First-principles data

Task: estimate the r2SCAN with HSE06 band edges result for rubidium on the samarium site (Rb_{Sm}) in Mo2SmRbO8 [#60] (in the growth that favours it most) (remark: further charges may be stable).
Answer: ΔEf(q = -1) with the Fermi energy at the VBM 5.40 eV and ΔEf(q = -2) with the Fermi energy at the VBM 7.77 eV

Task: estimate the DFT-HSE06 result for C10H12ClN3O3S [#9].
Answer: calculated direct gap Eg^dir 4.88 eV and calculated band gap with SOC 4.88 eV

Q: What does rVV10 give for BiScSb2Se2Te4 [#6]?
A: The atomic volume is 31.9 Å³ per atom.

Task: estimate the DFT-r2SCAN result for Eu2ClF3 [#115].
Answer: distance to the convex hull 175 meV atom⁻¹, E_coh 5.01 eV/atom and D_calc 5.71 g/cc

Q: What does PET-MAD-S 1.6 (machine-learned potential) give for ZnLi2SiSe4 [#82]?
A: The atomic volume is 22.7 Å³ per atom.

Q: What does r2SCAN+rVV10 shifted to the HSE06 gap give for ZnNa2K2As2 [#166]?
A: The calculated onset–gap separation (E_onset − E_gap) is 0.65 eV, the photon energy at which the direct absorption coefficient reaches 10 μm⁻¹ is 2.78 eV, the absorption coefficient at 589 nm from direct transitions is 3.4 per μm and the η_max of an ideal 0.5 μm thick solar cell (direct transitions only) is 16.4 %.

Task: estimate the r2SCAN + spin-orbit coupling result for BiInTe [Pnma] (remark: The undoped crystal's own electrons and holes change the coefficient by 10 μV/K or more up to 10¹⁹ per cm³ at 600 K and up to 10²⁰ at 900 K, and the second set's often at heavier doping and lower temperature too. Those values, of which some even have their sign reversed, hang on the gap, and on giving electrons and holes the same relaxation time. r2SCAN usually makes a gap too narrow. HSE06 gives these bands a gap of 0.37 eV).
Answer: S (undoped, τ ∝ 1/DOS, 300 K) -365 uV/K, S (undoped, τ ∝ 1/DOS, 600 K) -208 uV/K and S (undoped, τ ∝ 1/DOS, 900 K) -140 uV/K

Q: What does r2SCAN + spin-orbit coupling give for holes in BaAgP [P63/mmc] (remark: The undoped crystal's own electrons and holes change the coefficient by 10 μV/K or more up to 10¹⁸ per cm³ at 600 K and up to 10¹⁹ at 900 K, and the second set's often at heavier doping and lower temperature too. Those values hang on the gap, and on giving electrons and holes the same relaxation time. r2SCAN usually makes a gap too narrow. HSE06 gives these bands a gap of 0.74 eV)?
A: The maximum power factor per unit relaxation time (PF/τ) at 300 K is 5.4 ×10¹⁰ W/(m K² s), the maximum power factor per unit relaxation time (PF/τ) at 600 K is 15 ×10¹⁰ W/(m K² s) and the maximum power factor per unit relaxation time (PF/τ) at 900 K is 25 ×10¹⁰ W/(m K² s).

Q: What does DFT-r2SCAN give for PbCaO3 [#62]?
A: The optical dielectric constant calculated with r2SCAN is 5.42.

Task: estimate the r2SCAN+rVV10 result for the 121Sb Mössbauer parameters of K2RbSbBr8 [#2].
Answer: δ(Sb) relative to InSb 0.19 mm/s, quadrupolar coupling constant at the Sb nucleus 2.98 mm/s, Vzz at the Sb nucleus 6.80 ×10²¹ V/m² and EFG asymmetry (Sb) 0.99

Task: estimate the DFT-r2SCAN result for In2Ni9W [#123].
Answer: calculated band gap with SOC 0.00 eV

Q: What does DFT-HSE06 give for Ag4Si [#229]?
A: The minimum optical phonon frequency ω_min at the Γ point (imaginary modes negative) is -41.24 cm^-1.

Q: What does DFT-r2SCAN give for Ag6AlF8 [P-3m1]?
A: The calculated band gap Eg is 0.00 eV.

Task: estimate the DFT-PBEsol result for VTaC2 [#59].
Answer: bulk modulus B0 326 GPa

Task: estimate the r2SCAN+rVV10 result for OsCs2Cl2F4 [#69].
Answer: mean Bader charge on cesium atoms 0.91 e, mean Bader charge on osmium atoms 2.05 e, mean Bader charge on chlorine atoms -0.55 e and mean Bader charge on fluorine atoms -0.69 e

Q: What does TASK give for NiSiO3 [R-3] (on the lattice of NiGeO3)?
A: The largest atomic spin magnetic moment is 1.717 Bohr magnetons.

Q: What does r2SCAN shifted to the HSE06 gap give for YSeF [#166]?
A: The zero-frequency electronic refractive index is 2.23, the optical dielectric constant is 4.99, the optical constant n at 589 nm is 2.36, the Δn(λ → ∞) is 0.134, the optical anisotropy Δn (589 nm) is 0.137 and the constringence is 12.

Task: estimate the DFT-r2SCAN result for a (110) slab of Rh2MgSi [#225].
Answer: work function Φ 4.37 eV

Q: What does r2SCAN+U give for Fe3Sr5F19 [#9]?
A: The enthalpy of formation is -3.54 eV/atom.

Task: estimate the r2SCAN+rVV10 result for a (100) slab of La2SbN [#129] (terminated by La2SbN over La2SbN).
Answer: azimuthally averaged tensile surface stress 1.5 N/m

Q: What does DFT-PBEsol give for MoCa2O5 [#5]?
A: The enthalpy of formation is -2.64 eV/atom.

Task: estimate the DFT-HSE06 result for Al2K3P3 [#11].
Answer: calculated band gap Eg 2.56 eV

Task: estimate the DFT-r2SCAN result for ScHoO3 [#62] (at 300 K).
Answer: percentage ratio of third-order to harmonic forces under classical thermal sampling 14, percent of heat-carrying phonon scattering due to four-phonon processes 19 and coherences' conductivity κC as a percentage of total lattice thermal conductivity 18

Task: estimate the DFT (LDA) result for PtRhMo2 [#47].
Answer: atomic volume 14.3 Å³ per atom

Task: estimate the r2SCAN+rVV10 result for Ag(111) bonded to Ca-ended orthorhombic perovskite-type CaSnO3(010) (remark: this method failed a lab check: a work of adhesion's change between two substrates).
Answer: work of separation W_sep 0.750 J/m^2, Wad (capped at 2γ_metal) 0.751 J/m^2 and contact angle (CA) 113 degrees

Q: What does r2SCAN+rVV10 give for a (100) slab of CdMg3Te4 [#115] (terminated by MgCdTe2 over Mg2Te2, from the bulk band edges)?
A: The valence band maximum below the vacuum level is 6.01 eV.

Q: What does DFT-r2SCAN give for Sr3Ga2P4 [C2/c] (at 600 K)?
A: The κL,a is 1.2 W m⁻¹ K⁻¹, the lattice thermal conductivity along [010] is 1.2 W m⁻¹ K⁻¹ and the c-axis phonon thermal conductivity kph is 1.1 W m⁻¹ K⁻¹.

Task: estimate the DFT-r2SCAN result for MnSr2N3 [#2].
Answer: net magnetization 0.00 μB/atom

Task: estimate the DFT (LDA) result for MoK2OBr5 [#107].
Answer: net magnetization 0.11 μB/atom

Q: What does DFT-HSE06 give for a magnesium dopant on a hafnium site (Mg_{Hf}) in amorphous Al–Hf–O (25 at.% Al, 12.5 at.% Hf and 62.5 at.% O) (remark: this method missed its lab check; a learned potential made the glass)?
A: The standard deviation of the vertical -1 → -2 trap level above the valence band edge, taken over sites is 0.37 eV.

Task: estimate the DFT-r2SCAN result for GSO (Gd2SiO5).
Answer: electron DOS mass mde 21 m0, effective density of states for electrons at T = 300 K 2.3e+21 per cm³, energy separation to the next conduction band of the same spin 0.00 eV, effective hole mass 7.0 m0, mh* (DOS) 7.2 m0 and hole effective density of states (Nv) at 300 K 4.8e+20 per cm³

Q: What does DFT-r2SCAN give for LaNbO3 [Pma2]?
A: The net magnetization is 0.00 μB/atom.